When Mg on Sc's site in LiScO2 in I41/amd is calculated with r²SCAN with HSE06 band edges (remark: further charges may be stable), the transition level above valence band (0/-1) is 0.91 eV and the transition level below conduction band (0/-1) is 4.85 eV.